DFT results

Pb$_7$SnTe$_8$ (Fm$\bar{3}$m, #225); HSE06 with spin–orbit coupling; undoped Seebeck coefficient (300 K) -75 μV/K; undoped Seebeck coefficient (600 K) -68 μV/K; undoped Seebeck coefficient (900 K) -45 μV/K
TiFePt$_6$ (P4/mmm, #123); DFT (r2SCAN); shear modulus 106 GPa; Young's modulus 279 GPa; Poisson ratio 0.32; density 17.8 g/cm³; hydrostatic bulk modulus 254 GPa; universal anisotropy index 0.31
NiRuIr (Imm2); DFT (r2SCAN); electrons per atom (filled shells, Ni 3d) 8.8; band centre from the Fermi level (filled shells, Ni 3d) -2.02 eV; electrons per atom (filled shells, Ru 4d) 7.2; band centre from the Fermi level (filled shells, Ru 4d) -3.42 eV; electrons per atom (filled shells, Ir 5d) 7.8; band centre from the Fermi level (filled shells, Ir 5d) -4.00 eV
TiPdGe (P$\bar{6}$2m, #189); hybrid DFT (HSE06); lowest optical phonon at the zone centre (negative if imaginary) 82.67 cm⁻¹
VPd$_4$Pt (P2/m, #10); DFT (r2SCAN); formation energy -0.24 eV/atom
CuAlP2Se6 (R3); hybrid DFT (HSE06); computed least direct gap 2.35 eV; computed band gap with spin-orbit coupling 2.23 eV
KAgMoBr$_6$ (C2/c, #15); r2SCAN+U+rVV10; energy above hull 59 meV/atom; density 4.14 g/cm³
Na$_5$H$_4$F (R$\bar{3}$m, #166); PET-MAD-S 1.6 (machine-learned potential); volume 13.2 Å³/atom
Mn$_6$O$_7$F$_5$ (Cm, #8); r2SCAN+U; nearest neighbours (Mn–O) 1.80 Å; nearest neighbours (Mn–F) 1.85 Å
La$_2$Ir$_4$GaAs$_3$ (P$\bar{4}$m2, #115); DFT (r2SCAN); wavelength (dip in reflectance) 500 nm; reflectance (dip in reflectance) 42 %
La$_2$W$_2$C$_3$ (C2/m, #12); DFT (r2SCAN); plasma frequency 3.16 eV; rms Fermi velocity 4.49 ×10⁵ m/s; resistivity times mean free path 23.0 ×10⁻¹⁶ Ω m²; lowest plasma frequency 2.60 eV; highest plasma frequency 3.70 eV; resistivity times mean free path along best axis 18.3 ×10⁻¹⁶ Ω m²
Na2LiCeBr6 (P21/c); r2SCAN+U; net magnetic moment 0.10 μB/atom